First-principles data

## α-PtO2 [P-3m1]
r²SCAN+U results
energy of formation: -0.67 eV/atom
measured: PtO2 (phase not stated): formation enthalpy = -133.98 kJ/mol (298 K)

## Ca2 La1 Zn6 [#191]
r²SCAN results
energy of formation: -0.32 eV/atom

## Al3 Bi2 Ga1 Sb2 [#42]
MS0 results
energy of formation: -0.09 eV/atom

## Cu1 Ga3 Hf3 [#12]
r²SCAN results
energy of formation: -0.52 eV/atom

## LaLu4AgS8 [R3m]
r²SCAN results
energy of formation: -2.08 eV/atom

## Ta$_2$V$_{0.75}$Co$_{0.25}$O$_6$ [#136], configurationally random alloy
r²SCAN+U results
energy of formation: -2.98 eV/atom

## Hf2Pt12AlGa [I4/mmm]
rev-vdW-DF2 results
remark: doubtful: it includes the strain energy of another functional's geometry
energy of formation: -0.85 eV/atom

## Br6 Ga1 Ti1 Tl2 [#2]
r²SCAN+U+rVV10 results
energy of formation: -1.04 eV/atom